With PBEsol, we obtain for rhombohedral BaTiO₃ [R3m] a cell volume V (hexagonal axes, 15 atoms) of 190.4 Å³. With r2SCAN, we obtain for Zr₂MoRh [P4/mmm] a unit cell volume of 72.29 Å³ and a number of formula units Z of 1. Calculations on HfAs [P6₃/mmc] with r2SCAN+rVV10 yield a unit cell volume of 79.96 Å³ and a number of formula units Z of 2. Calculations on FeCoAs₄ [P2/m] with r2SCAN yield a unit cell volume (Z = 1) of 91.86 Å³. With r2SCAN, we obtain for Mg6Rh2Pt [P42/mnm] a volume of the conventional unit cell of 305.1 Å³, a number of formula units Z of 2 and a volume per atom of 16.95 Å³. With PBE0, we obtain for graphite (C) [P6₃/mmc] (remark: it relaxed far from the starting structure) a cell volume (4 atoms) of 43.20 Å³ and a volume per atom of 10.80 Å³. With PBE, we obtain for Ni₂CuZn [Fm3̄m] a unit cell volume of 187.2 Å³, a number of formula units Z of 4 and a volume per atom of 11.70 Å³. With PBEsol, we obtain for InAg [Pmma] a volume of the conventional unit cell (Z = 2) of 78.92 Å³. Calculations on CuMg₂GaS₄ [I4̄2m] with r2SCAN yield a unit cell volume of 329.6 Å³ and a number of formula units Z of 2. With PBEsol, we obtain for VFeGaC [P6₃mc] a unit cell volume of 88.50 Å³ and a number of formula units Z of 2. Calculations on AlNbO4 [I41md] with r2SCAN+D3(BJ) yield a unit cell volume of 245.8 Å³ and a number of atoms in the cell of 24. With r2SCAN, we obtain for Nb₃N [R3̄c] a cell volume (hexagonal axes, 24 atoms) of 357.4 Å³. Calculations on MgCdSi₂Sb₄ [I4̄] with PBEsol yield a unit cell volume of 476.7 Å³ and a number of formula units Z of 2. Calculations on Mg₂CdNi₃Zn₂ [Immm] with r2SCAN+rVV10 yield a unit-cell volume of 219.6 Å³, a number of formula units Z of 2 and a volume per atom of 13.72 Å³. With MS2, we obtain for YP [Fm3̄m] a volume of the unit cell (8 atoms) of 182.2 Å³. Calculations on Sc₅Sb₄Te [I4/m] with r2SCAN yield a unit cell volume (Z = 2) of 508.7 Å³ and a volume per atom of 25.44 Å³.